## trigonal Au<sub>6</sub>GaIn<sub>2</sub> (#164)
r²SCAN results
modulus of the gallium nuclear quadrupole coupling e²Qq/h: 49.6 MHz
highest NQR transition frequency for Ga: 24.8 MHz

## tetragonal Cu<sub>5</sub>Ga<sub>2</sub>Zn (#139)
r²SCAN results
modulus of the gallium nuclear quadrupole coupling e²Qq/h: 6.24 MHz
highest NQR transition frequency for Ga: 3.12 MHz

## monoclinic bis(hydrazine)manganese(II) chloride (#12)
r2SCAN+rVV10 results
modulus of the nitrogen nuclear quadrupole coupling e²Qq/h: 4.69 MHz
highest NQR transition frequency for N: 4.57 MHz
zz component of the Cl electric-field-gradient tensor in its principal axis system: 4.32 ×10²¹ V/m²
electric field gradient asymmetry η at the chlorine nucleus: 0.22
modulus of the chlorine nuclear quadrupole coupling e²Qq/h: 8.52 MHz
highest NQR transition frequency for Cl: 4.30 MHz

## cubic H<sub>4</sub>MgNiSr (#198)
r²SCAN results
modulus of the magnesium nuclear quadrupole coupling e²Qq/h: 12.8 MHz
highest NQR transition frequency for Mg: 3.83 MHz
zz component of the Ni electric-field-gradient tensor in its principal axis system: -4.13 ×10²¹ V/m²
electric field gradient asymmetry η at the nickel nucleus: 0.00
modulus of the nickel nuclear quadrupole coupling e²Qq/h: 16.2 MHz
highest NQR transition frequency for Ni: 8.10 MHz

## trigonal Br<sub>6</sub>CaInPu (#163)
r2SCAN+U results
modulus of the indium nuclear quadrupole coupling e²Qq/h: 3.70 MHz
highest NQR transition frequency for In: 0.579 MHz
zz component of the Br electric-field-gradient tensor in its principal axis system: -9.44 ×10²¹ V/m²
electric field gradient asymmetry η at the bromine nucleus: 0.62
modulus of the bromine nuclear quadrupole coupling e²Qq/h: 70.4 MHz
highest NQR transition frequency for Br: 37.4 MHz

## rhombohedral Cu<sub>2</sub>MnSe<sub>8</sub>Ti<sub>3</sub> (#166)
r²SCAN results
modulus of the manganese nuclear quadrupole coupling e²Qq/h: 0.972 MHz
highest NQR transition frequency for Mn: 0.291 MHz
zz component of the Ti electric-field-gradient tensor in its principal axis system: 1.88 ×10²¹ V/m²
electric field gradient asymmetry η at the titanium nucleus: 0.31
modulus of the titanium nuclear quadrupole coupling e²Qq/h: 11.2 MHz
highest NQR transition frequency for Ti: 2.38 MHz

## KNa3Zr2Se6 (C2/m)
r2SCAN+rVV10 results
modulus of the zirconium nuclear quadrupole coupling e²Qq/h: 5.34 MHz
highest NQR transition frequency for Zr: 1.60 MHz

## CrPtLaO$_{6}$ (P$\bar{3}$1c)
r²SCAN results
modulus of the chromium nuclear quadrupole coupling e²Qq/h: 21.2 MHz
highest NQR transition frequency for Cr: 10.6 MHz
zz component of the O electric-field-gradient tensor in its principal axis system: 7.95 ×10²¹ V/m²
electric field gradient asymmetry η at the oxygen nucleus: 0.68
modulus of the oxygen nuclear quadrupole coupling e²Qq/h: 4.92 MHz
highest NQR transition frequency for O: 1.37 MHz